[r2SCAN] marcasite-type ruthenium ditelluride [Pnnm], temperature: 300 K: median mean free path of heat-carrying phonons = 72 nm, median group speed of heat-conducting phonon modes = 2.5 km/s, median τ of heat-carrying phonons = 29 ps
[r2SCAN+U] manganotapiolite (manganese tantalate), temperature: 600 K: median mean free path of heat-carrying phonons = 7.7 nm, median group speed of heat-conducting phonon modes = 2.8 km/s, median τ of heat-carrying phonons = 2.6 ps
[r2SCAN+rVV10] tetragonal AlGaMnSe4 [I-4], temperature: 600 K: median mean free path of heat-carrying phonons = 40 nm, median group speed of heat-conducting phonon modes = 2.2 km/s, median τ of heat-carrying phonons = 17 ps
[r2SCAN+U] tetragonal CoBa2Ge2O7 [P-421m], temperature: 300 K: median mean free path of heat-carrying phonons = 39 nm, median group speed of heat-conducting phonon modes = 2.3 km/s, median τ of heat-carrying phonons = 16 ps
[r2SCAN+rVV10] Ba2Ge2Se5 [Pnma], at 600 K: median mean free path of heat-carrying phonons = 11 nm, median group speed of heat-conducting phonon modes = 1.7 km/s, median τ of heat-carrying phonons = 5.8 ps
[r2SCAN] Zn4SeS3 [R3m], at 600 K: median mean free path of heat-carrying phonons = 100 nm, median group speed of heat-conducting phonon modes = 2.6 km/s, median τ of heat-carrying phonons = 37 ps
[r2SCAN+U] orthorhombic MoIn2SbO8 [Cmmm], temperature: 600 K: median mean free path of heat-carrying phonons = 23 nm, median group speed of heat-conducting phonon modes = 3.6 km/s, median τ of heat-carrying phonons = 5.9 ps
[r2SCAN] orthorhombic SnTi2CaO6 [Amm2], temperature: 600 K: median mean free path of heat-carrying phonons = 8.1 nm, median group speed of heat-conducting phonon modes = 3.0 km/s, median τ of heat-carrying phonons = 3.2 ps